r2SCAN run on Al2B3Sb5 (space group R3m) finished: unit cell volume (hexagonal axes) = 674.7 Å³, number of formula units Z = 3, volume per atom = 22.49 Å³
r2SCAN run on Lu2Ti2O5Se2 (space group I4/mmm) finished: unit cell volume (22 atoms) = 339.9 Å³
r2SCAN run on orthorhombic BrScTe (space group Pmmn, No. 59) finished: unit cell volume = 190.4 Å³, number of atoms in the cell = 6, volume per atom = 31.74 Å³
r2SCAN run on cubic Ga₄Ni₃ (space group Ia3̄d, No. 230) finished: unit cell volume = 1458 Å³, number of formula units Z = 16
r2SCAN run on tetragonal As₂Cr₂HNa₂ (space group I4/mmm, No. 139) finished: unit cell volume = 232.4 Å³, number of formula units Z = 2, volume per atom = 16.60 Å³
PET-MAD-S 1.6 (machine-learned potential) run on InGaSb2 (space group Cm) finished: unit cell volume = 764.0 Å³, number of atoms in the cell = 24, volume per atom = 31.83 Å³
PBEsol run on tetragonal FeGeK₂Te₄ (space group I4̄2m, No. 121) finished: unit cell volume = 496.3 Å³, number of atoms in the cell = 16
r²SCAN+rVV10 run on cubic HfV₄Zr (space group F4̄3m, No. 216) finished: unit cell volume = 387.5 Å³, number of atoms in the cell = 24
AM05 run on 2H-CuInO2 (space group P63/mmc) finished: unit cell volume (8 atoms) = 111.3 Å³
r2SCAN run on hexagonal Ag₂Sn₃Sr (space group P6/mmm, No. 191) finished: unit cell volume = 158.6 Å³, number of formula units Z = 1
r2SCAN run on tetragonal Mo₄Ru₃ (space group I4/mmm, No. 139) finished: unit cell volume = 210.2 Å³, number of atoms in the cell = 14
r2SCAN run on orthorhombic F₄SmTl (space group Pnma, No. 62) finished: unit cell volume = 376.6 Å³, number of atoms in the cell = 24
PBEsol run on monoclinic Cl₆Na₂Pu (space group C2/m, No. 12) finished: unit cell volume = 514.8 Å³, number of formula units Z = 2
HSE06 run on orthorhombic AlHfPt₆ (space group Amm2, No. 38) finished: unit cell volume (48 atoms) = 736.1 Å³
r2SCAN run on rhombohedral CoFe₆Mn (space group R3̄m, No. 166) finished: unit cell volume (hexagonal axes) = 287.5 Å³, number of atoms in the cell = 24
PBEsol run on In3B2Sb3P2 (space group C2/m) finished: unit cell volume (20 atoms) = 414.2 Å³